Within r2SCAN+rVV10, harmonic, at constant volume, monoclinic InGa2Te3 (C2/m) is found to have a harmonic phonon specific heat Cph at 298 K using the r2SCAN functional of 144.0 J/(mol K).
Within a learned potential, harmonic, on a structure that the potential relaxed and DFT didn't, orthorhombic Sc2TiO5 (Cmcm) is found to have an upper-to-lower edge frequency ratio of the lowest phonon band gap (machine-learning potential, 1 if no gap) of 1, a ZPE (MLIP) of 73.8 meV/atom and a harmonic lattice entropy at 298 K from ML force field phonons of 126.4 J/(mol K).
BaTl4 (C2/m) was studied in r2SCAN, where its formation energy relative to the convex hull equals 3 meV/atom, its cohesive energy Ec equals 2.39 eV/atom, its DOS(EF) equals 0.40 per eV per atom, its γ_bare equals 4.75 mJ/(mol K²), its mass density equals 9.81 g/cm^3 and its heat of formation with spin-orbit effects included equals -0.360 eV/atom.
Within r2SCAN, orthorhombic Ti6Mn5Rh (Immm) is found to have a formation energy relative to the convex hull of 6 meV/atom, a cohesive energy Ec of 4.41 eV/atom, a DOS(EF) of 0.65 per eV per atom, a γ_bare of 18.4 mJ/(mol K²) and a mass density of 6.70 g/cm^3.
Within PBEsol+DMFT, tetragonal ZrVPb (I4/mmm) is found to have an electronic specific heat coefficient Cel/T of 7.005 mJ/(mol K²).
hcp Ni (P63/mmc) (-1.5% uniaxial strain along [0001]) was studied in PBEsol+DMFT, where its electronic specific heat coefficient Cel/T equals 25.65 mJ/(mol K²). Measurements on unstrained Ni (Fm-3m) find a Sommerfeld coefficient of 7.12 mJ/(mol K²).
Within r2SCAN, tetragonal Y2Rh5ZnGa2 (P4/mbm) is found to have a formation energy relative to the convex hull of 53 meV/atom, a cohesive energy Ec of 5.02 eV/atom, a DOS(EF) of 0.44 per eV per atom, a γ_bare of 10.3 mJ/(mol K²) and a mass density of 9.08 g/cm^3.
tetragonal Ni3Pd5 (P4/mmm) was studied in r2SCAN+DMFT at 600 K with a fixed double counting, where its minimum of the magnetic-ion character at the VBM and at the CBM (DMFT, 0 if gapless or if the gap is set by a wide band) equals 0.00 % and its electronic heat capacity coefficient by DMFT equals 88.8 mJ/(mol K²).
Within r2SCAN+U, rhombohedral MnPtF6 (R-3) is found to have a density at 300 K of 5.59 g/cm^3, a static bulk modulus B0 of 25 GPa, a bulk modulus K at T = 0 K of 23 GPa, a bulk modulus K at T = 300 K of 20 GPa, a heat capacity at constant pressure (T = 300 K) of 167.2 J/(mol K) and a specific heat c at T = 300 K of 0.459 J/(g K). Measurements on it find a density of 5.64 g/cm³ (LiSbF6 type, powder).
cubic Ta3Al2C (P4_132) was studied in PBEsol+DMFT at 600 K with a fixed double counting, where its minimum of the magnetic-ion character at the VBM and at the CBM (DMFT, 0 if gapless or if the gap is set by a wide band) equals 0.00 % and its electronic heat capacity coefficient by DMFT equals 3.90 mJ/(mol K²).
Within r2SCAN, orthorhombic BaLaCu10 (Pmmm) is found to have a formation energy relative to the convex hull of 40 meV/atom, a cohesive energy Ec of 3.79 eV/atom, a DOS(EF) of 0.48 per eV per atom, a γ_bare of 13.7 mJ/(mol K²) and a mass density of 7.84 g/cm^3.
zinc silicon indium oxide glass (Zn0.49Si0.3In0.21O1.405) was studied in r2SCAN+rVV10 (remark: a learned potential made the glass), where its S_vib at T = 300 K equals 2.42 k_B per atom and its zero-point energy equals 75.0 meV/atom.
rhombohedral CaAl2As2O7 (R32) was studied in r2SCAN, where its phonon contribution to the entropy (T = 50 K) equals 17 J/(mol K), its phonon contribution to the entropy (T = 100 K) equals 60 J/(mol K), its phonon contribution to the entropy (T = 200 K) equals 149 J/(mol K), its phonon contribution to the entropy (T = 298 K) equals 226 J/(mol K), its phonon contribution to the entropy (T = 600 K) equals 397 J/(mol K) and its phonon contribution to the entropy (T = 1000 K) equals 540 J/(mol K).
Ba2Au3Sn (Pmm2) was studied in r2SCAN, where its formation energy relative to the convex hull equals 42 meV/atom, its cohesive energy Ec equals 3.70 eV/atom, its DOS(EF) equals 0.37 per eV per atom, its γ_bare equals 5.28 mJ/(mol K²), its mass density equals 9.25 g/cm^3 and its heat of formation with spin-orbit effects included equals -0.764 eV/atom.
Within PET-OMAD-S (machine-learned potential), tetragonal PdO is found to have a S(298.15 K) of 41.54 J/(mol K). Experiment gives PdO (P42/mmc) a standard entropy of 39.3 J/(mol K) (298 K).
orthorhombic Co2Pt (Cmcm) (-2.4% uniaxial strain parallel to [100]) was studied in PBEsol+DMFT, where its electronic specific heat coefficient Cel/T equals 50.82 mJ/(mol K²).
CaPt5 (P6/mmm) was studied in r2SCAN, where its formation energy relative to the convex hull equals 0.0 meV/atom, its cohesive energy Ec equals 5.67 eV/atom, its DOS(EF) equals 0.52 per eV per atom, its γ_bare equals 7.38 mJ/(mol K²), its mass density equals 15.5 g/cm^3 and its heat of formation with spin-orbit effects included equals -0.567 eV/atom.
Within r2SCAN, monoclinic CaBi2RuO8 (P2/m) is found to have a heat capacity at constant volume (50 K) of 46 J/(mol K), a heat capacity at constant volume (100 K) of 109 J/(mol K), a heat capacity at constant volume (200 K) of 199 J/(mol K), a heat capacity at constant volume (298 K) of 242 J/(mol K), a heat capacity at constant volume (600 K) of 283 J/(mol K) and a heat capacity at constant volume (1000 K) of 293 J/(mol K).
Within r2SCAN, rhombohedral Mg4Au2Sn (R-3m) is found to have a formation energy relative to the convex hull of 80 meV/atom, a cohesive energy Ec of 2.81 eV/atom, a DOS(EF) of 0.32 per eV per atom, a γ_bare of 5.32 mJ/(mol K²), a mass density of 6.93 g/cm^3 and a heat of formation with spin-orbit effects included of -0.397 eV/atom.
V6InSb (Pm-3) was studied in PBEsol+DMFT, where its electronic specific heat coefficient Cel/T equals 40.808 mJ/(mol K²).
Within PBEsol+DMFT, tetragonal ZrMn2P2 (I4/mmm) is found to have an electronic specific heat coefficient Cel/T of 13.395 mJ/(mol K²).
NiCoRhO4 (P4122) was studied in r2SCAN+U, where its formation energy relative to the convex hull equals 25 meV/atom, its DOS(EF) equals 0.38 per eV per atom, its γ_bare equals 6.30 mJ/(mol K²) and its mass density equals 6.35 g/cm^3.
Ba8PdAs2 (C2/m) was studied in r2SCAN, where its formation energy relative to the convex hull equals 70 meV/atom, its cohesive energy Ec equals 3.05 eV/atom, its DOS(EF) equals 0.71 per eV per atom, its γ_bare equals 18.5 mJ/(mol K²) and its mass density equals 4.17 g/cm^3.
LiTbO2 (Pnma) was studied in r2SCAN, where its phonon contribution to the entropy (T = 50 K) equals 5.6 J/(mol K), its phonon contribution to the entropy (T = 100 K) equals 19.2 J/(mol K), its phonon contribution to the entropy (T = 200 K) equals 51.6 J/(mol K), its phonon contribution to the entropy (T = 298 K) equals 80.0 J/(mol K), its phonon contribution to the entropy (T = 600 K) equals 141.2 J/(mol K) and its phonon contribution to the entropy (T = 1000 K) equals 190.0 J/(mol K).